With r2SCAN+rVV10, we obtain for rhombohedral Bi6MnSe10 (R-3m) a Pugh's ductility index (B/G) of 1.73, a longitudinal speed of sound of 2.95 km s⁻¹, a transverse elastic wave velocity vt of 1.68 km s⁻¹, a Debye sound velocity vD of 1.87 km s⁻¹, a TD of 184 K and a minimum lattice thermal conductivity of 0.38 W/(m K).
With r2SCAN, we obtain for tetragonal Sc4Rh3Ir (I4/mmm) (remark: metallic, and in good metals electrons carry most of the heat) a Pugh's ductility index (B/G) of 2.43, a longitudinal speed of sound of 5.35 km s⁻¹, a transverse elastic wave velocity vt of 2.76 km s⁻¹, a Debye sound velocity vD of 3.09 km s⁻¹, a TD of 360 K and a minimum lattice thermal conductivity of 0.93 W/(m K).
Calculations on C14H10BrNO2 (Cc) with r2SCAN+rVV10 yield a Pugh's ductility index (B/G) of 2.17, a longitudinal speed of sound of 3.38 km s⁻¹, a transverse elastic wave velocity vt of 1.81 km s⁻¹, a Debye sound velocity vD of 2.02 km s⁻¹, a TD of 273 K and a minimum lattice thermal conductivity of 0.80 W/(m K).
With r2SCAN, we obtain for Rh4Sn3Te (Pm) (remark: metallic, and in good metals electrons carry most of the heat) a Pugh's ductility index (B/G) of 2.23, a longitudinal speed of sound of 4.72 km s⁻¹, a transverse elastic wave velocity vt of 2.50 km s⁻¹, a Debye sound velocity vD of 2.79 km s⁻¹, a TD of 313 K and a minimum lattice thermal conductivity of 0.77 W/(m K).
With r2SCAN+U, we obtain for GdMnO3 (Pnma) a Pugh's ductility index (B/G) of 2.20, a longitudinal speed of sound of 5.98 km s⁻¹, a transverse elastic wave velocity vt of 3.19 km s⁻¹, a Debye sound velocity vD of 3.56 km s⁻¹, a TD of 467 K and a minimum lattice thermal conductivity of 1.3 W/(m K). In experiments on it, the Debye temperature is 474 K (orthorhombic, 300 K).
With r2SCAN, we obtain for Sc4Sb2AsP (P2/m) (remark: metallic, and in good metals electrons carry most of the heat) a Pugh's ductility index (B/G) of 1.67, a longitudinal speed of sound of 5.50 km s⁻¹, a transverse elastic wave velocity vt of 3.17 km s⁻¹, a Debye sound velocity vD of 3.52 km s⁻¹, a TD of 372 K and a minimum lattice thermal conductivity of 0.83 W/(m K).
Calculations on Gd3InO6 (Cmc21) with r2SCAN yield a Pugh's ductility index (B/G) of 2.36, a longitudinal speed of sound of 5.19 km s⁻¹, a transverse elastic wave velocity vt of 2.70 km s⁻¹, a Debye sound velocity vD of 3.02 km s⁻¹, a TD of 370 K and a minimum lattice thermal conductivity of 1.0 W/(m K).
With r2SCAN+rVV10, we obtain for orthorhombic AgNTe2 (Cmmm) (remark: metallic, and in good metals electrons carry most of the heat) a Pugh's ductility index (B/G) of 2.09, a longitudinal speed of sound of 2.02 km s⁻¹, a transverse elastic wave velocity vt of 1.09 km s⁻¹, a Debye sound velocity vD of 1.22 km s⁻¹, a TD of 116 K and a minimum lattice thermal conductivity of 0.24 W/(m K).